compound, symmetry, method, lightness in the CIE L*a*b* color space, a*, CIELAB yellow-blue coordinate b*, C*
intermetallic Mg₃PtAu₂Ga₃, "P6̄2m, #189", r2SCAN, 88, 0.00, 14, 14